DFT results

PET-MAD-S 1.6 (machine-learned potential) predicts that tetragonal GeBiSbSe<sub>4</sub> (space group I-4m2) has a unit cell volume of 380.8 Å³ and a number of formula units Z of 2. r2SCAN+U predicts that monoclinic CuZnMoO<sub>5</sub> (space group C2/m) has a unit cell volume of 441.3 Å³, a number of formula units Z of 4 and a volume per atom of 13.79 Å³.